DFT results

* monoclinic CsBiO₂ [C2/c, #15]: r²SCAN+rVV10 magnetization M 0.0 μ_B/atom
* RbGeBr3 [Ama2]: r²SCAN+rVV10 magnetization M 0.0 μ_B/atom
* Sn5SiO4(PO4)2 [Cc]: r²SCAN+rVV10 magnetization M 0.0 μ_B/atom
* monoclinic CaIn₂O₄ [C2/m, #12]: DFT (r2SCAN) magnetization M 0.0 μ_B/atom